According to PET-MAD, harmonic, at constant volume, on a structure that the potential relaxed and DFT didn't, In2SiO5 [C2/c] has a lattice specific heat C_v at 298 K (harmonic phonons, ML potential) of 143.2 J/(mol K).

At the a learned potential, harmonic, at constant volume, without any electrons' part, on a structure that the potential relaxed and DFT didn't level, Ba2Fe2O5 (dibarium ferrite) [Imma] shows a lattice specific heat C_v at 298 K (harmonic phonons, ML potential) of 187.2 J/(mol K).

At the PET-MAD, harmonic, at constant volume, on a structure that the potential relaxed and DFT didn't level, Ga(HF2)F2 [P21/c] shows a lattice specific heat C_v at 298 K (harmonic phonons, ML potential) of 104.4 J/(mol K).

According to a learned potential, harmonic, at constant volume, without any electrons' part, on a structure that the potential relaxed and DFT didn't, LaFeF6 [R-3] has a lattice specific heat C_v at 298 K (harmonic phonons, ML potential) of 168.0 J/(mol K).

According to a learned potential, harmonic, at constant volume, without any electrons' part, on a structure that the potential relaxed and DFT didn't, Ba2Zn6Ge3 [P-62m] has a lattice specific heat C_v at 298 K (harmonic phonons, ML potential) of 265 J/(mol K).

According to PET-OMat, harmonic, at constant volume, on a structure that the potential relaxed and DFT didn't, TaMnSi2 [Cmmm] has a lattice specific heat C_v at 298 K (harmonic phonons, ML potential) of 86.4 J/(mol K).

At the PET-MAD, harmonic, at constant volume, on a structure that the potential relaxed and DFT didn't level, Sr2ZnSiS5 [Pbca] shows a lattice specific heat C_v at 298 K (harmonic phonons, ML potential) of 200.7 J/(mol K).

According to a learned potential, harmonic, at constant volume, without any electrons' part, on a structure that the potential relaxed and DFT didn't, Y5HfN5 [C2/m] (element: N) has a lattice specific heat C_v at 298 K (harmonic phonons, ML potential) of 229 J/(mol K).

According to PET-MAD, harmonic, at constant volume, on a structure that the potential relaxed and DFT didn't, CoAlB [Pnma] has a lattice specific heat C_v at 298 K (harmonic phonons, ML potential) of 57.6 J/(mol K).

According to PET-MAD, harmonic, at constant volume, on a structure that the potential relaxed and DFT didn't, Bi2ZnZrO6 [P2_1/c] has a lattice specific heat C_v at 298 K (harmonic phonons, ML potential) of 211 J/(mol K).

At the PET-MAD, harmonic, at constant volume, on a structure that the potential relaxed and DFT didn't level, Zr2Zn2Sn [Cmmm] shows a lattice specific heat C_v at 298 K (harmonic phonons, ML potential) of 119.0 J/(mol K).

According to PET-OMat, harmonic, at constant volume, on a structure that the potential relaxed and DFT didn't, Mg5CBi2 [Pnma] has a lattice specific heat C_v at 298 K (harmonic phonons, ML potential) of 180.0 J/(mol K).

According to a learned potential, harmonic, at constant volume, without any electrons' part, on a structure that the potential relaxed and DFT didn't, Mg2HgTe3 [Cc] has a lattice specific heat C_v at 298 K (harmonic phonons, ML potential) of 142.2 J/(mol K).

According to PET-MAD, harmonic, at constant volume, on a structure that the potential relaxed and DFT didn't, Mg3Au2Al5 [C2/c] has a lattice specific heat C_v at 298 K (harmonic phonons, ML potential) of 226 J/(mol K).

At the PET-OMat, harmonic, at constant volume, on a structure that the potential relaxed and DFT didn't level, In2MoO5 [Pnma] shows a lattice specific heat C_v at 298 K (harmonic phonons, ML potential) of 161.6 J/(mol K).

At the PET-MAD, harmonic, at constant volume, on a structure that the potential relaxed and DFT didn't level, Sr3SnOSe4 [Pca2_1] shows a lattice specific heat C_v at 298 K (harmonic phonons, ML potential) of 211.5 J/(mol K).

According to PET-OMat, harmonic, at constant volume, on a structure that the potential relaxed and DFT didn't, Nb3SbS6 [R3m] has a lattice specific heat C_v at 298 K (harmonic phonons, ML potential) of 220 J/(mol K).

At the PET-MAD, harmonic, at constant volume, on a structure that the potential relaxed and DFT didn't level, SrAgNbO4 [C2/c] shows a lattice specific heat C_v at 298 K (harmonic phonons, ML potential) of 141.4 J/(mol K).

At the PET-OMat, harmonic, at constant volume, on a structure that the potential relaxed and DFT didn't level, BaY3InSi2 [Pm] shows a lattice specific heat C_v at 298 K (harmonic phonons, ML potential) of 166.6 J/(mol K).

According to PET-MAD, harmonic, at constant volume, on a structure that the potential relaxed and DFT didn't, CsNa2YBi2 [Pbcm] has a lattice specific heat C_v at 298 K (harmonic phonons, ML potential) of 146.4 J/(mol K).

At the PET-MAD, harmonic, at constant volume, on a structure that the potential relaxed and DFT didn't level, Hf2GeN4 [I-42d] shows a lattice specific heat C_v at 298 K (harmonic phonons, ML potential) of 125.3 J/(mol K).

According to PET-MAD, harmonic, at constant volume, on a structure that the potential relaxed and DFT didn't, Al2ZrS5 [I-4m2] has a lattice specific heat C_v at 298 K (harmonic phonons, ML potential) of 173.6 J/(mol K).

According to PET-MAD, harmonic, at constant volume, on a structure that the potential relaxed and DFT didn't, TiAuP [Pm] has a lattice specific heat C_v at 298 K (harmonic phonons, ML potential) of 67.5 J/(mol K).

According to PET-MAD, harmonic, at constant volume, on a structure that the potential relaxed and DFT didn't, MgRu2Te5 [Pmn2_1] has a lattice specific heat C_v at 298 K (harmonic phonons, ML potential) of 190.4 J/(mol K).